First-principles data

Task: estimate the r²SCAN+rVV10 result for Ba$_3$CmSe$_7$ (Imm2).
Answer: site moments (Cm) 6.71 μB

Q: What does r²SCAN+SOC give for holes in Ag$_2$Mo$_2$O$_7$ (silver dimolybdate) (P$\bar{1}$)?
A: The Seebeck coefficient at 900 K (doping 1e+18 per cm³) is 809 μV/K, the Seebeck coefficient at 900 K (doping 1e+19 per cm³) is 611 μV/K, the Seebeck coefficient at 900 K (doping 1e+20 per cm³) is 413 μV/K and the Seebeck coefficient at 900 K (doping 1e+21 per cm³) is 220 μV/K.

Task: estimate the r²SCAN+rVV10 result for F-43m NbFeSb(110) on Ia-3 La2O3(110).
Answer: work of separation 1.80 J/m², shortest distance across 1.99 Å and interface dipole 2.93 eV

Task: estimate the DFT-r2SCAN result for La$_3$LuZr$_4$O$_{14}$ (R$\bar{3}$m).
Answer: hole mass (in the ab plane) 2.0 m_e and hole mass (along c) 3.1 m_e

Task: estimate the r²SCAN+U result for Ba$_3$Co$_3$(TeO$_6$)(PO$_4$)$_2$ (P321) (at 300 K).
Answer: lattice thermal conductivity 1.5 W/(m K), isotopically pure lattice thermal conductivity 1.5 W/(m K), lattice thermal conductivity in 100 nm grains 1.2 W/(m K), lattice thermal diffusivity 0.71 mm²/s, isochoric heat capacity 2.11 MJ/(m³ K) and heat capacity weighted anharmonic linewidth percent of frequency 4.4

Q: What does DFT-HSE06 give for a vacancy on the Be sublattice adjacent to a vacancy on the Be sublattice ($\mathrm{V_{Be}}$–$\mathrm{V_{Be}}$) in wurtzite beryllium oxide (P6$_3$mc) (remark: v_Be–v_Be(-3) may not be converged; v_Be–v_Be can rearrange into a lower defect)?
A: The net spin moment (charge -3) is 1 μB.

Q: What does DFT-r2SCAN give for CeTb$_2$N$_3$ (P$\bar{3}$m1)?
A: The volume is 15 Å³ per atom.

Q: What does DFT-r2SCAN give for Mg2AgAu4Zn (P4/mmm)?
A: The volume is 17 Å³ per atom.